Calculated properties

compound & symmetry & case & functional & result \\
\hline
InSO3H & P-1 & - & HSE06 & calculated band gap 3.16 eV \\
Pd$_3$Au$_4$Bi & I4/mmm & - & r2SCAN+SOC & density of states within about 0.4 eV of the Fermi energy 0.468 states/eV per atom \\
C12A7 electride (Ca$_6$Al$_7$O$_{16}$) & - & Al 2p level, reference: aluminium, in space group 225 & r2SCAN & binding energy below the Fermi energy 75.02 eV; core-level binding energy shift 2.32 eV; initial-state contribution to the core-level shift 0.53 eV; core-hole screening contribution to the binding energy shift 1.79 eV \\
Sc3CrO6 & R-3 & - & r2SCAN+U & density of states effective mass for electrons 4.2 m₀; N$_c$ at room temperature 2.2e+20 per cm³; energy of the next same-spin conduction band above the lowest conduction band 0.04 eV; exchange splitting between the conduction band minima of the two spin channels 0.25 eV; hole effective mass m$_p$* 4.9 m₀; valence-band density-of-states effective mass 6.0 m₀ \\